First-principles data

With HSE, we obtain for ZnHfN<sub>2</sub> (space group P3m1) a cell volume V of 48.40 Å³, a number of atoms in the cell of 4 and a volume per atom of 12.10 Å³.
With r²SCAN, we obtain for Rh<sub>2</sub>VGa (space group Pmmn) a cell volume V (Z = 2) of 108.4 Å³ and a volume per atom of 13.55 Å³.
Calculations on NaYB<sub>8</sub> (space group Cmmm) with r²SCAN yield a cell volume V of 406.8 Å³ and a number of formula units Z of 4.
Calculations on MnCo (space group Pnma) with BEEF-vdW yield a cell volume V (8 atoms) of 83.78 Å³.
Calculations on LaYN<sub>2</sub> (space group P4/mmm) with GGA-PBE yield a cell volume V of 67.25 Å³ and a number of formula units Z of 1.
Calculations on RhSCl (space group P-3m1) with r²SCAN+rVV10 yield a cell volume V (Z = 2) of 111.9 Å³ and a volume per atom of 18.65 Å³.
With r²SCAN, we obtain for Ta<sub>2</sub>VMo<sub>3</sub> (space group P4/mmm) a cell volume V (6 atoms) of 95.34 Å³.
With SevenNet-0 (machine-learned potential), we obtain for CsCuO (space group Cmcm) a cell volume V (Z = 4) of 327.8 Å³ and a volume per atom of 27.31 Å³.
Calculations on MgTi<sub>3</sub>Co<sub>4</sub> (space group R-3m) with r²SCAN (remark: doubtful) yield a cell volume V (hexagonal axes) of 317.3 Å³ and a number of formula units Z of 3.
With r²SCAN, we obtain for Y<sub>16</sub>Zr<sub>15</sub>SiO<sub>56</sub> (space group R-3m) a cell volume V (hexagonal axes) of 3419 Å³, a number of formula units Z of 3 and a volume per atom of 12.95 Å³.
Calculations on Ga2PAs (space group Pmc21) with GFN1-xTB (tight binding) yield a cell volume V (8 atoms) of 185.4 Å³ and a volume per atom of 23.17 Å³.
Calculations on WRu<sub>2</sub>Cu (space group Fm-3m) with HSE yield a cell volume V (16 atoms) of 218.2 Å³.
With r²SCAN+rVV10, we obtain for BiAsSe<sub>3</sub> (space group P2<sub>1</sub>/m) a cell volume V of 267.1 Å³ and a number of formula units Z of 2.
Calculations on NaMg<sub>2</sub>InTe<sub>4</sub> (space group I-42m) with r²SCAN+rVV10 yield a cell volume V (16 atoms) of 565.8 Å³.
Calculations on BaGaGeH (space group P3m1) with LDA yield a cell volume V (4 atoms) of 80.05 Å³ and a volume per atom of 20.01 Å³.
Calculations on ScOF (space group Cmcm) with r²SCAN+D4 yield a cell volume V of 170.4 Å³ and a number of atoms in the cell of 12.